{"compound": "ScCrRu₂C (scandium chromium ruthenium carbide)", "space_group": "P4/mmm", "method": "r²SCAN", "bare conduction-electron plasma energy E_p [eV]": 2.36, "lowest plasmon frequency [eV]": 11.56, "percentage of solar radiation absorbed by an opaque slab [%]": 45, "daylight transmittance of a 10 nm film [%]": 20, "energy width ΔE of the hyperbolic window [eV]": 0.00, "average interband ε₂ between 800 and 2500 nm": 21}
{"compound": "CoZnP₂O₇", "space_group": "P1", "method": "HSE", "maximum local spin moment [μB]": 2.740}
{"compound": "tantalum oxide nitride", "space_group": "Pca2₁", "method": "rev-vdW-DF2", "formation energy [eV/atom]": -2.04}
{"compound": "Ca₃ZnO₄ (calcium zinc oxide)", "space_group": "Cmmm", "system": "n-type carriers", "method": "HSE06 with spin–orbit coupling", "S (900 K, doping 1e+18 cm⁻³) [uV/K]": -506, "S (900 K, doping 1e+19 cm⁻³) [uV/K]": -310, "S (900 K, doping 1e+20 cm⁻³) [uV/K]": -134}
{"compound": "FeMoTe₂ (iron molybdenum telluride)", "space_group": "P3m1", "method": "r2SCAN+rVV10", "Fe-projected spin moment magnitude from a calculation with spin-orbit coupling [μB]": 1.40}
{"compound": "AgCd₂GaTe₄ (silver cadmium gallium telluride)", "space_group": "I-42m", "method": "r2SCAN+rVV10", "in-plane (ab) electron effective mass [mₑ]": 0.099, "conduction-band effective mass along c [mₑ]": 0.096}
{"compound": "SrCaMgP₂ (strontium calcium magnesium phosphide)", "space_group": "Cmc2₁", "method": "HSE06 with spin–orbit coupling", "σ/τ (undoped, 900 K) [×10¹⁸ per Ω m s]": 8.9e-05}
{"compound": "magnesium boronitride", "space_group": "P4/mmm", "system": "at p = 5 GPa", "method": "LMBJ", "theoretical E_gap [eV]": 1.16}
{"compound": "Bi2Mg4O9", "space_group": "P-3c1", "method": "HSE", "theoretical smallest valence-to-conduction band separation at the same k-point [eV]": 2.85}
{"compound": "AgCuIn₂S₄ (silver copper indium sulfide)", "space_group": "I-4", "method": "r²SCAN", "strongest infrared line wavenumber [cm^-1]": 280, "maximum IR mode intensity [km/mol]": 581, "total infrared intensity [km/mol]": 2071, "highest polar LO phonon frequency [cm^-1]": 340}
{"compound": "CuBi₂AgO₂Se₂", "space_group": "P-4m2", "system": "n-type carriers", "method": "HSE06 with spin–orbit coupling", "S (600 K, doping 1e+18 cm⁻³) [uV/K]": -434, "S (600 K, doping 1e+19 cm⁻³) [uV/K]": -248, "S (600 K, doping 1e+20 cm⁻³) [uV/K]": -114}
{"compound": "Tb₂Te₄O₁₁", "space_group": "C2/c", "system": "at 600 kelvin", "method": "r²SCAN", "lattice thermal conductivity [W/m·K]": 1.5, "isotopically pure lattice thermal conductivity [W/m·K]": 1.5, "phonon thermal conductivity κ_ph in grains of size 100 nm [W/m·K]": 1.3, "lattice thermal diffusivity [mm²/s]": 0.57, "constant-volume volumetric heat capacity ρc_v [MJ/(m³ K)]": 2.64, "mode-heat-capacity-weighted average anharmonic linewidth as a percentage of frequency": 5.2}
{"compound": "intermetallic RuIr₆Ni", "space_group": "P4/mmm", "method": "AM05", "density of electronic states g(E) within roughly 0.2 eV on either side of the Fermi level [states/eV per atom]": 1.045}
{"compound": "SrCaAs4O8", "space_group": "Cm", "method": "SCAN+rVV10", "median photon energy of the optical transitions [eV]": 8.014}
{"compound": "ZrNi₂Si₂ (zirconium nickel silicide)", "space_group": "I4/mmm", "method": "r²SCAN", "4d orbital population per Zr atom (occupied states)": 3.2, "occupied Zr 4d band center relative to the Fermi level [eV]": -2.66, "3d orbital population per Ni atom (occupied states)": 8.9, "occupied Ni 3d band center relative to the Fermi level [eV]": -2.51, "3p orbital population per Si atom (occupied states)": 3.1, "occupied Si 3p band center relative to the Fermi level [eV]": -4.19}
{"compound": "Sr₃ErRhO₆ (strontium erbium rhodium oxide)", "space_group": "R-3c", "method": "r²SCAN", "5d orbital population per Er atom (occupied states)": 1.3, "centre of gravity of the occupied Er 5d states with respect to the top of the valence band [eV]": -3.44, "4d orbital population per Rh atom (occupied states)": 7.3, "centre of gravity of the occupied Rh 4d states with respect to the top of the valence band [eV]": -2.37, "2p orbital population per O atom (occupied states)": 5.1, "centre of gravity of the occupied O 2p states with respect to the top of the valence band [eV]": -2.95}
{"compound": "C₄H₁₀BaN₈O₆", "space_group": "P-1", "method": "r2SCAN+rVV10", "11 component of the elastic stiffness tensor in Voigt notation [GPa]": 32.0, "12 component of the elastic stiffness tensor in Voigt notation [GPa]": 25.5, "13 component of the elastic stiffness tensor in Voigt notation [GPa]": 19.1, "22 component of the elastic stiffness tensor in Voigt notation [GPa]": 46.5, "23 component of the elastic stiffness tensor in Voigt notation [GPa]": 14.5, "33 component of the elastic stiffness tensor in Voigt notation [GPa]": 67.9}
{"compound": "Ca₂MgSb₂ (calcium magnesium antimonide)", "space_group": "Cmc2₁", "system": "(010) surface plane, top layer Ca, then Sb, from the bulk band edges", "method": "r2SCAN+rVV10", "surface IP [eV]": 2.88}
{"compound": "B2Al4Sb5As", "space_group": "P3m1", "method": "GGA-PBEsol", "atomic volume [Å3/atom]": 24.3}
{"compound": "L12 PtFe₃", "space_group": "Pm-3m", "method": "r²SCAN", "maximum local magnetic moment [μB]": 3.11, "net magnetization [T]": 2.08, "magnitude of the spin polarisation of the Fermi-level density of states [%]": 77, "energetic preference for ferromagnetism over the lowest-lying alternative ordering [meV per magnetic atom]": 118, "measured": "ordered moment = 2.7 μB (ordered fcc, for Fe), saturation moment per atom = 2.2 μB (Cu3Au (L1_2) type, ordered, extrapolated to 0 K, magnetization)"}
{"compound": "Y3TaO7", "space_group": "C2221", "system": "neutral O vacancy, site 4b at 0 0.43 0.25, O-rich", "method": "r²SCAN", "unrelaxed defect formation energy [eV]": 6.63, "net magnetic moment change Δμ [μB]": 0.0}
{"compound": "BiMg₂FeO₆ (bismuth magnesium iron oxide)", "space_group": "R3", "method": "r2SCAN+U and HSE06", "static dielectric constant κ": 14.7}
{"compound": "HfV₆Ge₆ (hafnium vanadium germanide)", "space_group": "P6/mmm", "method": "r²SCAN", "formation energy [eV/atom]": -0.46}
{"compound": "In3TiSe3S2", "space_group": "P3", "method": "HSE", "theoretical E_gap [eV]": 0.51}
{"compound": "ordered InP₀.₄As₀.₂Sb₀.₄", "space_group": "Cm", "system": "neutral indium monovacancy (next to 2 As and 2 P), 30-atom simulation cell", "method": "r²SCAN", "mean radial displacement of the defect's first coordination shell (positive outward) [Å]": -0.194, "largest host-atom relaxation distance [Å]": 0.251}
{"compound": "intermetallic ZrCuAg", "space_group": "P-6m2", "method": "r²SCAN", "ε_2^inter(0.5 eV)": 36, "ε_2^inter(0.75 eV)": 31, "ε_2^inter(1 eV)": 31, "ε_2^inter(1.25 eV)": 27, "ε_2^inter(1.5 eV)": 39, "ε_2^inter(2 eV)": 29}
{"compound": "NaGaUCl₆ (sodium gallium uranium chloride)", "space_group": "P-31c", "method": "r2SCAN+U shifted to the HSE06 gap", "direct absorption onset at α = 1 μm⁻¹ [eV]": 3.04, "theoretical E_onset − E_g [eV]": 0.11, "direct absorption onset at α = 10 μm⁻¹ [eV]": 3.84, "direct absorption coefficient at 589 nm [per μm]": 0.00, "ideal solar cell efficiency for a 0.5 μm thick absorber with direct absorption only [%]": 2.5}
{"compound": "intermetallic CoRh₂Pt₅", "space_group": "Fmmm", "method": "r²SCAN", "bulk modulus [GPa]": 240}
{"compound": "Mg4ZnO5", "space_group": "C2/m", "system": "Al on Zn's site, in the growth that favours it most", "method": "r2SCAN with HSE06 band edges", "defect formation enthalpy with the Fermi energy at midgap [eV]": -0.03}
{"compound": "B2 nickel monoaluminide", "method": "PBE+D3", "formation energy [eV/atom]": -0.69, "measured": "formation enthalpy = -0.611 eV/atom"}
{"compound": "CsCl-type GaCo", "system": "substitutional tantalum impurity at the gallium site, site fraction 1/16", "method": "MACE-MPA-0 (machine-learned potential)", "energy of substitution [eV]": -0.11}
{"compound": "BaCr₂P₄O₁₄", "space_group": "P-1", "method": "r2SCAN+U", "mean onsite force constant of the barium atoms [N/m]": 85, "mean onsite force constant of the chromium atoms [N/m]": 384, "mean onsite force constant of the phosphorus atoms [N/m]": 1016, "mean onsite force constant of the oxygen atoms [N/m]": 374}